DFT results

Pb2OF2 (P42/mcm) | r2SCAN+rVV10 | cell volume (10 atoms) 199.4 Å³
TiNbCN (P2<sub>1</sub>/m, #11) | r2SCAN | unit-cell volume (Z = 2) 83.45 Å³
SrAlO(BO3) (Ccc2) | PBEsol | volume of the conventional unit cell (56 atoms) 793.5 Å³
HAlO2 (Pmn21) | PBE | unit cell volume (8 atoms) 58.04 Å³
NaLi<sub>4</sub>Mg<sub>4</sub>Zn<sub>6</sub>Al<sub>5</sub>Te<sub>20</sub> (I-4, #82) | r2SCAN | unit cell volume 2450 Å³ | number of atoms in the cell 80
Zr<sub>4</sub>GeC<sub>2</sub>P (P-6m2, #187) | LAK | volume of the unit cell (Z = 1) 133.1 Å³
MgTaRuIr (F-43m) | HSEsol | conventional cell volume 235.9 Å³ | number of formula units Z 4
YScGa<sub>4</sub> (Imm2, #44) | r2SCAN | volume of the unit cell 227.2 Å³ | number of atoms in the cell 12 | volume per atom 18.93 Å³
ZrMoO<sub>4</sub> (P2<sub>1</sub>/c, #14) | r2SCAN | conventional cell volume (Z = 12) 833.0 Å³
Ba3Nb2TiO9 (P-3m1) | PBEsol | volume of the unit cell (15 atoms) 197.8 Å³ | volume per atom 13.19 Å³
CdZnTe2 (R3m) | PBE | unit cell volume (hexagonal axes) 393.6 Å³ | number of formula units Z 3
YbZn<sub>2</sub>P<sub>2</sub> (P-3m1, #164) | mBEEF | cell volume V 94.12 Å³ | number of formula units Z 1
Ra<sub>3</sub>SnO<sub>4</sub> (Pmn2<sub>1</sub>, #31) | r2SCAN | volume of the unit cell 350.1 Å³ | number of atoms in the cell 16 | volume per atom 21.88 Å³
BaZnSi (P-6m2, #187) | PET-OMat-S (machine-learned potential) | unit cell volume 81.82 Å³ | number of atoms in the cell 3
Zr<sub>4</sub>TaC<sub>4</sub> (I4/m, #87) | r2SCAN | unit cell volume (18 atoms) 252.6 Å³
Zn2SSe (P-4m2) | PET-OMAD-S (machine-learned potential) | unit-cell volume (4 atoms) 82.96 Å³
Ti2C (P42/mnm) | r2SCAN | cell volume (6 atoms) 78.84 Å³
Cs3LuAs2 (No. 49) | r2SCAN+rVV10 | volume of the unit cell 496.1 Å³ | number of atoms in the cell 12
Mn<sub>2</sub>CrSbO<sub>6</sub> (R3, #146) | r2SCAN+U | cell volume V (hexagonal axes, Z = 3) 340.5 Å³ | volume per atom 11.35 Å³
Ti<sub>4</sub>AuB<sub>7</sub> (P-3m1, #164) | r2SCAN | unit cell volume 231.4 Å³ | number of atoms in the cell 24
ceria (CeO2) (Fm-3m) | BLYP | cell volume V 169.7 Å³ | number of formula units Z 4
AgCu<sub>2</sub>SbTe<sub>4</sub> (I-42m, #121) | r2SCAN+rVV10 | volume of the unit cell (16 atoms) 464.3 Å³
ZnPuF<sub>5</sub> (C2/c, #15) | r2SCAN | unit cell volume 440.7 Å³ | number of formula units Z 4
NaF<sub>5</sub> (I4<sub>1</sub>/amd, #141) | r2SCAN | volume of the unit cell (Z = 4) 308.2 Å³
CdHgSeTe (P3m1, #156) | PET-MAD-S 1.6 (machine-learned potential) | unit cell volume 129.6 Å³ | number of atoms in the cell 4 | volume per atom 32.41 Å³
Ta<sub>5</sub>W (C2/m, #12) | r2SCAN+D3(BJ) | volume of the unit cell (Z = 2) 208.9 Å³ | volume per atom 17.40 Å³
monoclinic yttrium(III) oxide | PBE0 | volume of the unit cell (Z = 6) 410.1 Å³ | volume per atom 13.67 Å³
rhombohedral germanium monoselenide (R3m, #160) | r2SCAN+rVV10 | unit cell volume (hexagonal axes, Z = 3) 137.7 Å³
Ba<sub>2</sub>BiSbO<sub>6</sub> (R-3, #148) | PBEsol+D3(BJ) | cell volume (hexagonal axes) 467.6 Å³ | number of atoms in the cell 30
Y<sub>3</sub>Pd<sub>2</sub>Al (P4/mmm, #123) | r2SCAN | volume of the unit cell 133.3 Å³ | number of atoms in the cell 6 | volume per atom 22.22 Å³
Ge<sub>2</sub>ZrTiO<sub>6</sub> (P4/mmm, #123) | PBEsol | unit cell volume 125.8 Å³ | number of atoms in the cell 10 | volume per atom 12.58 Å³
LiYS<sub>2</sub> (R-3m, #166) | PBEsol | conventional cell volume (hexagonal axes, Z = 3) 235.2 Å³